Calculated properties

We ran r2SCAN on Ba3Y2H2O5 (space group Imm2) and found that its electron m* (∥ a) is 1.6 m0 and its electron m* (∥ c) is 2.0 m0.
We ran r2SCAN on BaCuPo₂O₇ (space group Ama2) and found that its electron m* (∥ a) is 0.88 m0, its electron m* (∥ c) is 2.1 m0 and its m$_{e}$* along b is 11 m0.